SrCa2Ga2Al2 in #166
functional: r2SCAN meta-GGA
absorption of a small sphere in water (400 to 700 nm): 16 μm²/μm³
absorption of a small sphere in water (700 to 1350 nm): 3.4 μm²/μm³

Au4ZnIn in #11
functional: r2SCAN meta-GGA
absorption of a small sphere in water (400 to 700 nm): 18 μm²/μm³
absorption of a small sphere in water (700 to 1350 nm): 2.5 μm²/μm³

Rh2AgZn9 in #123
functional: r2SCAN meta-GGA
absorption of a small sphere in water (400 to 700 nm): 21 μm²/μm³
absorption of a small sphere in water (700 to 1350 nm): 3.1 μm²/μm³

Pd5Au2Sn in #139
functional: r2SCAN meta-GGA
absorption of a small sphere in water (400 to 700 nm): 18 μm²/μm³
absorption of a small sphere in water (700 to 1350 nm): 3.6 μm²/μm³

Ag2Au6Si in #189
functional: r2SCAN meta-GGA
absorption of a small sphere in water (400 to 700 nm): 23 μm²/μm³
absorption of a small sphere in water (700 to 1350 nm): 2.8 μm²/μm³

LaTaRu2 in #123
functional: r2SCAN meta-GGA
absorption of a small sphere in water (400 to 700 nm): 11 μm²/μm³
absorption of a small sphere in water (700 to 1350 nm): 4.0 μm²/μm³

ZrTaIr2 in #38
functional: r2SCAN meta-GGA
absorption of a small sphere in water (400 to 700 nm): 9.9 μm²/μm³
absorption of a small sphere in water (700 to 1350 nm): 4.2 μm²/μm³

UNTe in #129
functional: r2SCAN meta-GGA
absorption of a small sphere in water (400 to 700 nm): 15 μm²/μm³
absorption of a small sphere in water (700 to 1350 nm): 4.2 μm²/μm³

VWB3 in #63
functional: r2SCAN meta-GGA
absorption of a small sphere in water (400 to 700 nm): 17 μm²/μm³
absorption of a small sphere in water (700 to 1350 nm): 3.9 μm²/μm³

Zr5Rh4Pd in P4/mmm
functional: r2SCAN meta-GGA
absorption of a small sphere in water (400 to 700 nm): 21 μm²/μm³
absorption of a small sphere in water (700 to 1350 nm): 5.0 μm²/μm³

HfZrCSe in #164
functional: r2SCAN meta-GGA
absorption of a small sphere in water (400 to 700 nm): 21 μm²/μm³
absorption of a small sphere in water (700 to 1350 nm): 5.5 μm²/μm³

Sc4AsSe4 in #87
functional: r2SCAN meta-GGA
absorption of a small sphere in water (400 to 700 nm): 13 μm²/μm³
absorption of a small sphere in water (700 to 1350 nm): 4.8 μm²/μm³

Au5In in #12
functional: r2SCAN meta-GGA
absorption of a small sphere in water (400 to 700 nm): 26 μm²/μm³
absorption of a small sphere in water (700 to 1350 nm): 1.7 μm²/μm³

Ti2Pt3Si4 in #64
functional: r2SCAN meta-GGA
absorption of a small sphere in water (400 to 700 nm): 12 μm²/μm³
absorption of a small sphere in water (700 to 1350 nm): 3.9 μm²/μm³

Y3Pt2AgIn3 in #189
functional: r2SCAN meta-GGA
absorption of a small sphere in water (400 to 700 nm): 16 μm²/μm³
absorption of a small sphere in water (700 to 1350 nm): 4.6 μm²/μm³

Y2CoZn in P4/mmm
functional: r2SCAN meta-GGA
absorption of a small sphere in water (400 to 700 nm): 17 μm²/μm³
absorption of a small sphere in water (700 to 1350 nm): 8.5 μm²/μm³

SrIrZn2 in Cmcm
functional: r2SCAN meta-GGA
absorption of a small sphere in water (400 to 700 nm): 18 μm²/μm³
absorption of a small sphere in water (700 to 1350 nm): 6.8 μm²/μm³

Zr3Cu9Al2 in Immm
functional: r2SCAN meta-GGA
absorption of a small sphere in water (400 to 700 nm): 19 μm²/μm³
absorption of a small sphere in water (700 to 1350 nm): 5.0 μm²/μm³

Ba2Pt4InBi3 in #115
functional: r2SCAN+rVV10
absorption of a small sphere in water (400 to 700 nm): 22 μm²/μm³
absorption of a small sphere in water (700 to 1350 nm): 6.7 μm²/μm³

Hf2MnRh in #123
functional: r2SCAN meta-GGA
absorption of a small sphere in water (400 to 700 nm): 11 μm²/μm³
absorption of a small sphere in water (700 to 1350 nm): 4.8 μm²/μm³

RuPtGaAl in #216
functional: r2SCAN meta-GGA
absorption of a small sphere in water (400 to 700 nm): 17 μm²/μm³
absorption of a small sphere in water (700 to 1350 nm): 6.8 μm²/μm³

FeRh5Zn4 in #123
functional: r2SCAN meta-GGA
absorption of a small sphere in water (400 to 700 nm): 15 μm²/μm³
absorption of a small sphere in water (700 to 1350 nm): 6.7 μm²/μm³

RhIr in C2/m
functional: r2SCAN meta-GGA
absorption of a small sphere in water (400 to 700 nm): 7.4 μm²/μm³
absorption of a small sphere in water (700 to 1350 nm): 2.2 μm²/μm³

Ca3Au2In4 in C2/m
functional: r2SCAN meta-GGA
absorption of a small sphere in water (400 to 700 nm): 21 μm²/μm³
absorption of a small sphere in water (700 to 1350 nm): 5.2 μm²/μm³